Simulation summary

V2CuAuSe4 in P-6m2 / PET-OMat-S (machine-learned potential) / volume of the conventional unit cell: 155.3 Å³ / number of atoms in the cell: 8
ZnCd3S3Te in R3m / Stillinger-Weber (force field) / volume of the conventional unit cell (hexagonal axes): 615.5 Å³ / number of atoms in the cell: 24
BiCoZr in F-43m / r2SCAN+rVV10 / volume of the conventional unit cell: 234.2 Å³ / number of atoms in the cell: 12
PtLa in Cmcm / PBE / volume of the conventional unit cell: 204.6 Å³ / number of atoms in the cell: 8
RhCu3 in Cmmm / PET-OMAD-S (machine-learned potential) / volume of the conventional unit cell (8 atoms): 96.00 Å³
rock-salt TaC in Fm-3m / PBE / volume of the conventional unit cell (8 atoms): 88.70 Å³ / volume per atom: 11.09 Å³
VMoHfS6 in P312 / vdW-DF-C09 / volume of the conventional unit cell: 162.2 Å³ / number of formula units Z: 1
AgSc3C in I4/mcm / r2SCAN / volume of the conventional unit cell (20 atoms): 364.4 Å³ / volume per atom: 18.22 Å³
BePd6Sc in P4/mmm / r2SCAN / volume of the conventional unit cell: 117.2 Å³ / number of atoms in the cell: 8 / volume per atom: 14.65 Å³
InGa6P7 in R3m / r2SCAN+rVV10 / volume of the conventional unit cell (hexagonal axes): 874.5 Å³ / number of atoms in the cell: 42
Ga2SrP2 in P6_3/mmc / r2SCAN / volume of the conventional unit cell (Z = 2): 223.6 Å³ / volume per atom: 22.36 Å³
Tl3PdRh2Y2Gd in Amm2 / r2SCAN / volume of the conventional unit cell: 393.1 Å³ / number of formula units Z: 2 / volume per atom: 21.84 Å³
CuO in P4_2/mmc / TM / volume of the conventional unit cell: 43.37 Å³ / number of formula units Z: 2
Ge3Si in P3m1 / RPBE / volume of the conventional unit cell: 94.05 Å³ / number of formula units Z: 1
Mg2Cu3Si in R-3m / PBEsol / volume of the conventional unit cell (hexagonal axes): 251.3 Å³ / number of atoms in the cell: 18
cubic perovskite CaCsBr3 / LAK / volume of the conventional unit cell (5 atoms): 185.3 Å³ / volume per atom: 37.06 Å³